Simulation summary

With r2SCAN, we obtain for Li2Cr2O7 (lithium dichromate) (C2/c) an ε_elec from r2SCAN of 3.29.